Computed values

orthorhombic ordered W0.5Mo0.5S2 (Cmm2, #35) was studied in r2SCAN with spin–orbit coupling (remark: The undoped crystal's own electrons and holes change the coefficient by 10 μV/K or more up to 10¹⁸ per cm³ at 900 K, and the second set's often at heavier doping and lower temperature too. Those values hang on the gap, and on giving electrons and holes the same relaxation time. r2SCAN usually makes a gap too narrow. HSE06 gives these bands a gap of 1.49 eV), where its undoped conductivity over relaxation time (600 K) equals 0.00022 ×10¹⁸ per Ω m s and its undoped conductivity over relaxation time (900 K) equals 0.013 ×10¹⁸ per Ω m s. Within HSE06 with spin–orbit coupling, triclinic C16H8Cl2Cu2N4O2 (P-1, #2) (remark: The electrons are so heavy that they may hop rather than move in bands, which the calculation assumes) is found to have a undoped conductivity over relaxation time (best conducting, 600 K) of 0.0059 ×10¹⁸ per Ω m s, a undoped conductivity over relaxation time (best conducting, 900 K) of 0.12 ×10¹⁸ per Ω m s, a undoped conductivity over relaxation time (second, 600 K) of 0.0013 ×10¹⁸ per Ω m s, a undoped conductivity over relaxation time (second, 900 K) of 0.016 ×10¹⁸ per Ω m s, a undoped conductivity over relaxation time (third, 600 K) of 0.00050 ×10¹⁸ per Ω m s and a undoped conductivity over relaxation time (third, 900 K) of 0.0064 ×10¹⁸ per Ω m s. Within r2SCAN with spin–orbit coupling, Ag2GeO3 (P212121) (remark: The undoped crystal's own electrons and holes change the coefficient by 10 μV/K or more up to 10¹⁹ per cm³ at 600 K and up to 10²⁰ at 900 K, and the second set's often at heavier doping and lower temperature too. Those values, of which some even have their sign reversed, hang on the gap, and on giving electrons and holes the same relaxation time. r2SCAN usually makes a gap too narrow. HSE06 gives these bands a gap of 1.29 eV) is found to have a undoped conductivity over relaxation time (c, 600 K) of 0.16 ×10¹⁸ per Ω m s and a undoped conductivity over relaxation time (c, 900 K) of 1.2 ×10¹⁸ per Ω m s. orthorhombic MoO3 (molybdenum(VI) oxide) (Cmcm, #63) was studied in r2SCAN with spin–orbit coupling, where its undoped conductivity over relaxation time (a, 900 K) equals 0.00016 ×10¹⁸ per Ω m s, its undoped conductivity over relaxation time (b, 900 K) equals 0.00017 ×10¹⁸ per Ω m s and its undoped conductivity over relaxation time (c, 900 K) equals 0.00044 ×10¹⁸ per Ω m s. Within HSE06 with spin–orbit coupling, tetragonal BaMg2Pb2 intermetallic (P4/nmm, #129) is found to have a undoped conductivity over relaxation time (a, 300 K) of 370 ×10¹⁸ per Ω m s, a undoped conductivity over relaxation time (a, 600 K) of 350 ×10¹⁸ per Ω m s, a undoped conductivity over relaxation time (a, 900 K) of 340 ×10¹⁸ per Ω m s, a undoped conductivity over relaxation time (c, 600 K) of 11 ×10¹⁸ per Ω m s and a undoped conductivity over relaxation time (c, 900 K) of 12 ×10¹⁸ per Ω m s. SrNb8O14 (Pbam) was studied in r2SCAN with spin–orbit coupling (remark: The undoped crystal's own electrons and holes change the coefficient by 10 μV/K or more up to 10¹⁸ per cm³ at 300 K, up to 10²⁰ at 600 K and up to 10²¹ at 900 K, and the second set's often at heavier doping and lower temperature too. Those values, of which some even have their sign reversed, hang on the gap, and on giving electrons and holes the same relaxation time. r2SCAN usually makes a gap too narrow. HSE06 gives these bands a gap of 0.92 eV), where its undoped conductivity over relaxation time (a, 300 K) equals 0.0016 ×10¹⁸ per Ω m s, its undoped conductivity over relaxation time (a, 600 K) equals 0.17 ×10¹⁸ per Ω m s, its undoped conductivity over relaxation time (a, 900 K) equals 0.87 ×10¹⁸ per Ω m s, its undoped conductivity over relaxation time (b, 300 K) equals 0.0018 ×10¹⁸ per Ω m s, its undoped conductivity over relaxation time (b, 600 K) equals 0.19 ×10¹⁸ per Ω m s and its undoped conductivity over relaxation time (b, 900 K) equals 0.92 ×10¹⁸ per Ω m s. monoclinic sodium gallium germanide (Na5GaGe2) (P21/m, #11) was studied in HSE06 with spin–orbit coupling, where its undoped conductivity over relaxation time (third, 300 K) equals 0.00098 ×10¹⁸ per Ω m s, its undoped conductivity over relaxation time (third, 600 K) equals 0.11 ×10¹⁸ per Ω m s and its undoped conductivity over relaxation time (third, 900 K) equals 0.68 ×10¹⁸ per Ω m s. Within r2SCAN with spin–orbit coupling, TmIr3B2 (P6/mmm) (remark: The undoped crystal's own electrons and holes change the coefficient by 10 μV/K or more up to 10²¹ per cm³ at 300 K, up to 10²¹ at 600 K and up to 10²¹ at 900 K, and the second set's often at heavier doping and lower temperature too. Those values, of which some even have their sign reversed, hang on the overlap, and on giving electrons and holes the same relaxation time. r2SCAN can close a real gap. In the DFT code and without spin-orbit coupling, HSE06 gives these bands no gap) is found to have a undoped conductivity over relaxation time (a, 300 K) of 190 ×10¹⁸ per Ω m s, a undoped conductivity over relaxation time (a, 600 K) of 180 ×10¹⁸ per Ω m s, a undoped conductivity over relaxation time (a, 900 K) of 180 ×10¹⁸ per Ω m s, a undoped conductivity over relaxation time (c, 300 K) of 680 ×10¹⁸ per Ω m s, a undoped conductivity over relaxation time (c, 600 K) of 710 ×10¹⁸ per Ω m s and a undoped conductivity over relaxation time (c, 900 K) of 720 ×10¹⁸ per Ω m s. Within r2SCAN with spin–orbit coupling, cubic Si7C (P-43m, #215) (remark: The undoped crystal's own electrons and holes change the coefficient by 10 μV/K or more up to 10²⁰ per cm³ at 300 K, up to 10²⁰ at 600 K and up to 10²⁰ at 900 K, and the second set's often at heavier doping and lower temperature too. Those values hang on the overlap, and on giving electrons and holes the same relaxation time. r2SCAN can close a real gap. HSE06 gives these bands a gap of 0.20 eV) is found to have a undoped conductivity over relaxation time (300 K) of 8.9 ×10¹⁸ per Ω m s, a undoped conductivity over relaxation time (600 K) of 11 ×10¹⁸ per Ω m s and a undoped conductivity over relaxation time (900 K) of 15 ×10¹⁸ per Ω m s. Within r2SCAN with spin–orbit coupling, tetragonal magnesium mercury tin arsenide (MgHgSn2As4) (I-4, #82) (remark: The undoped crystal's own electrons and holes change the coefficient by 10 μV/K or more up to 10¹⁸ per cm³ at 300 K, up to 10¹⁹ at 600 K and up to 10²⁰ at 900 K, and the second set's often at heavier doping and lower temperature too. Those values, of which some even have their sign reversed, hang on the gap, and on giving electrons and holes the same relaxation time. r2SCAN usually makes a gap too narrow. HSE06 gives these bands a gap of 0.41 eV) is found to have a undoped conductivity over relaxation time (a, 300 K) of 0.12 ×10¹⁸ per Ω m s, a undoped conductivity over relaxation time (a, 600 K) of 0.65 ×10¹⁸ per Ω m s, a undoped conductivity over relaxation time (a, 900 K) of 1.5 ×10¹⁸ per Ω m s, a undoped conductivity over relaxation time (c, 300 K) of 0.12 ×10¹⁸ per Ω m s, a undoped conductivity over relaxation time (c, 600 K) of 0.62 ×10¹⁸ per Ω m s and a undoped conductivity over relaxation time (c, 900 K) of 1.4 ×10¹⁸ per Ω m s. Within r2SCAN with spin–orbit coupling, triclinic BaCu2SnSeS3 (P1, #1) (remark: The undoped crystal's own electrons and holes change the coefficient by 10 μV/K or more up to 10¹⁸ per cm³ at 900 K, and the second set's often at heavier doping and lower temperature too. Those values hang on the gap, and on giving electrons and holes the same relaxation time. r2SCAN usually makes a gap too narrow. HSE06 gives these bands a gap of 1.97 eV) is found to have a undoped conductivity over relaxation time (best conducting, 600 K) of 0.00014 ×10¹⁸ per Ω m s, a undoped conductivity over relaxation time (best conducting, 900 K) of 0.010 ×10¹⁸ per Ω m s, a undoped conductivity over relaxation time (second, 600 K) of 9.2e-05 ×10¹⁸ per Ω m s, a undoped conductivity over relaxation time (second, 900 K) of 0.0067 ×10¹⁸ per Ω m s, a undoped conductivity over relaxation time (third, 600 K) of 4.7e-05 ×10¹⁸ per Ω m s and a undoped conductivity over relaxation time (third, 900 K) of 0.0034 ×10¹⁸ per Ω m s. tetragonal LaBiO2Te (I4mm, #107) was studied in r2SCAN with spin–orbit coupling (remark: The undoped crystal's own electrons and holes change the coefficient by 10 μV/K or more up to 10¹⁸ per cm³ at 600 K and up to 10¹⁹ at 900 K, and the second set's often at heavier doping and lower temperature too. Those values hang on the gap, and on giving electrons and holes the same relaxation time. r2SCAN usually makes a gap too narrow. HSE06 gives these bands a gap of 1.01 eV), where its undoped conductivity over relaxation time (600 K) equals 0.0059 ×10¹⁸ per Ω m s and its undoped conductivity over relaxation time (900 K) equals 0.13 ×10¹⁸ per Ω m s. monoclinic LaP2 (lanthanum diphosphide) (Cc, #9) was studied in HSE06 with spin–orbit coupling, where its undoped conductivity over relaxation time (best conducting, 600 K) equals 0.00023 ×10¹⁸ per Ω m s, its undoped conductivity over relaxation time (best conducting, 900 K) equals 0.012 ×10¹⁸ per Ω m s, its undoped conductivity over relaxation time (second, 600 K) equals 0.00019 ×10¹⁸ per Ω m s, its undoped conductivity over relaxation time (second, 900 K) equals 0.011 ×10¹⁸ per Ω m s, its undoped conductivity over relaxation time (third, 600 K) equals 0.00012 ×10¹⁸ per Ω m s and its undoped conductivity over relaxation time (third, 900 K) equals 0.0067 ×10¹⁸ per Ω m s. Within HSE06 with spin–orbit coupling, Cs2Se3 (Cmc21) is found to have a undoped conductivity over relaxation time (900 K) of 0.00061 ×10¹⁸ per Ω m s.